When chromic anhydride (Pnma, orthorhombic) is calculated with r2SCAN+rVV10 shifted to the HSE06 gap, the RI (long-wavelength limit) is 2.25, the electronic dielectric constant is 5.09, the RI at 589 nm is 2.40, the Δn (long-wavelength limit) is 0.239, the 589 nm birefringence is 0.245 and the E_onset (direct absorption, α = 1/μm) is 3.00 eV. In the lab, CrO3 (Ama2) shows a refractive index of 1.722 (film, at 248 nm). We ran r2SCAN+U shifted to the HSE06 gap on Rb2NiOsO6 (rubidium nickel osmium oxide) (P-3m1, trigonal) and found that its RI (long-wavelength limit) is 2.32, its electronic dielectric constant is 5.39, its RI at 589 nm is 2.86, its Δn (long-wavelength limit) is 0.541, its 589 nm birefringence is 1.139 and its E_onset (direct absorption, α = 1/μm) is 2.16 eV. When Ca10(PO4)6Te (P-3) is calculated with r2SCAN shifted to the HSE06 gap, the RI (long-wavelength limit) is 1.75, the electronic dielectric constant is 3.06, the RI at 589 nm is 1.77, the Δn (long-wavelength limit) is 0.017, the 589 nm birefringence is 0.021 and the Abbe number is 43. We ran r2SCAN+U shifted to the HSE06 gap on MgTi3V5O16 (magnesium titanium vanadium oxide) (P1, triclinic) and found that its RI (long-wavelength limit) is 2.44, its electronic dielectric constant is 5.95, its RI at 589 nm is 2.30, its Δn (long-wavelength limit) is 0.259, its 589 nm birefringence is 1.149 and its E_onset (direct absorption, α = 1/μm) is 1.49 eV.